Simulation summary

[WC] BeCd2HgTe4 [Pmm2]: volume of the conventional unit cell = 245.6 Å³, number of atoms in the cell = 8
[r2SCAN+U] NaCrO2(SO4) [Ama2]: volume of the conventional unit cell = 486.7 Å³, number of atoms in the cell = 36
[PBE+D3(BJ)] TiZrS4 [P3m1]: volume of the conventional unit cell = 122.3 Å³, number of formula units Z = 1
[r²SCAN] AcAlV2O8 [P-3m1]: volume of the conventional unit cell (12 atoms) = 169.0 Å³